Computed values

Mn3V2Ta (P4/mmm, #123) / DFT-PBEsol / cell volume V (Z = 1) 73.64 Å³ / volume per atom 12.27 Å³
BeCu2GeSe4 (I-42m) / BLYP / unit cell volume (16 atoms) 358.1 Å³
In3Cu2RhMg3 (P-62m, #189) / DFT-r2SCAN / volume of the conventional unit cell (9 atoms) 161.5 Å³ / volume per atom 17.95 Å³
Ca2Ga2Al5 (P4/mmm) / DFT-r2SCAN / cell volume (9 atoms) 177.5 Å³ / volume per atom 19.72 Å³
CoLi2F5 (C2/c, #15) / DFT-r2SCAN / unit cell volume (Z = 4) 325.8 Å³ / volume per atom 10.18 Å³
ordered Mg0.4Cd0.4Hg0.2Te (R3m, #160) / AM05 / unit cell volume (hexagonal axes, 30 atoms) 1041 Å³ / volume per atom 34.71 Å³
HfGaO3 (P-31m, #162) / DFT-r2SCAN / cell volume 150.5 Å³ / number of atoms in the cell 10
RuTaP (F-43m, #216) / r²SCAN+rVV10 / cell volume 196.7 Å³ / number of formula units Z 4 / volume per atom 16.39 Å³
Sr2In3N2 (P21/m) / DFT-r2SCAN / volume of the unit cell 313.6 Å³ / number of atoms in the cell 14
Sn2As2Se5 (P-3m1, #164) / r²SCAN+D3(BJ) / cell volume (9 atoms) 220.1 Å³
PbZn3Se3Te (R3m) / DFT-HSE06 / volume of the unit cell (hexagonal axes) 675.6 Å³ / number of atoms in the cell 24
MgCsRbBrCl3 (I4mm, #107) / SCAN+rVV10 / unit-cell volume 425.5 Å³ / number of atoms in the cell 14 / volume per atom 30.39 Å³
ZrScP2 (R-3m, #166) / TM / unit cell volume (hexagonal axes, 12 atoms) 218.7 Å³
rock-salt indium arsenide (Fm-3m, #225) / DFT (LDA) / unit cell volume (8 atoms) 177.4 Å³
Zn2ScLa (P4/mmm, #123) / DFT-r2SCAN / unit cell volume (4 atoms) 88.49 Å³
CdGdCsSe3 (Cmcm, #63) / DFT-r2SCAN / volume of the unit cell 781.2 Å³ / number of formula units Z 4
CdPb2I6 (P-31m, #162) / HSE06+D3 / unit-cell volume (9 atoms) 379.7 Å³
PbIn2HgICl3 (Cm, #8) / PET-OMat-S+D3(BJ) (machine-learned potential) / cell volume V 497.1 Å³ / number of formula units Z 2
ordered Cs0.5Rb0.5PbF3 (P4/mmm, #123) / PET-MAD-S 1.6 (machine-learned potential) / unit-cell volume 221.6 Å³ / number of atoms in the cell 10 / volume per atom 22.16 Å³
Co3MoTaSi (R3m, #160) / DFT-r2SCAN / volume of the unit cell (hexagonal axes) 221.4 Å³ / number of atoms in the cell 18
WCrN2 (Pmm2, #25) / DFT (LDA) / unit cell volume (4 atoms) 35.67 Å³ / volume per atom 8.918 Å³
In3Sc6PN2 (C2/m, #12) / HISS / unit cell volume (Z = 2) 443.6 Å³ / volume per atom 18.48 Å³
PdV2AsS4 (P312, #149) / DFT-r2SCAN / unit-cell volume 394.5 Å³ / number of formula units Z 3
Al2GaSb3 (Imm2, #44) / DFT (LDA) / unit cell volume (Z = 2) 341.8 Å³ / volume per atom 28.48 Å³